Simulation summary

Compound & Space group & Functional & Volume-normalized absorption cross section of a small nanosphere in water (400–700 nm) [μm²/μm³] & Volume-normalized absorption cross section of a small nanosphere in water (700–1350 nm) [μm²/μm³] \\
\hline
CaPd$_3$B & Cmcm, no. 63 & r2SCAN & 22 & 7.1 \\
LaNi$_2$GaSn & P4/nmm, no. 129 & r2SCAN & 22 & 7.2 \\
BaMg2Pd2Ga2 & R-3m & r2SCAN & 33 & 5.3 \\
Rh$_5$Pd & P4/mmm, no. 123 & r2SCAN & 6.7 & 1.4 \\
Ca$_3$Rh$_4$In$_4$ & I$\bar{4}$3m, no. 217 & r2SCAN & 25 & 5.6 \\
TiCuZn$_2$ & F$\bar{4}$3m, no. 216 & r2SCAN & 17 & 6.1 \\
SrNiP$_2$ & Cmcm, no. 63 & r2SCAN & 22 & 7.2 \\
Sr$_4$Nb$_3$O$_{10}$ & I4/mmm, no. 139 & r2SCAN & 6.5 & 51 \\
Zr$_2$S$_3$ & P2$_1$/m, no. 11 & r2SCAN & 16 & 9.9 \\
CaIrZnIn & C2/m & r2SCAN & 19 & 6.1 \\
LaYCuAg & F-43m & r2SCAN & 25 & 7.5 \\
BaIrIn & P2$_1$/c, no. 14 & r2SCAN & 21 & 7.4 \\
HfFePdAl & F$\bar{4}$3m, no. 216 & r2SCAN & 16 & 6.7 \\
Sc$_2$NiPd & P4/mmm, no. 123 & r2SCAN & 24 & 9.2 \\
SrHg$_2$In$_2$ & I4/mmm, no. 139 & r2SCAN & 16 & 5.1 \\
BaIn$_2$Bi & P4/mmm, no. 123 & r2SCAN+rVV10 & 18 & 3.6 \\
Ta$_2$Nb$_5$Sn & I4/mmm, no. 139 & r2SCAN & 14 & 3.4 \\
Nb$_2$NiZn$_3$ & P6$_3$/mmc, no. 194 & r2SCAN & 15 & 4.5 \\
Ni3Cu & C2/m & r2SCAN & 17 & 3.4 \\
CoPtTe$_4$ & P2/m, no. 10 & r2SCAN+rVV10 & 15 & 4.4 \\
LaRuZn4 & Cmmm & r2SCAN & 13 & 6.9 \\
ordered BiSb$_{0.5}$As$_{0.5}$ & R$\bar{3}$m, no. 166 & r2SCAN+rVV10 & 1.8 & 0.43 \\
NbZn4 & Imma & r2SCAN & 15 & 5.3 \\
La$_2$Ag$_2$Ga$_3$ & C2/m, no. 12 & r2SCAN & 16 & 5.1 \\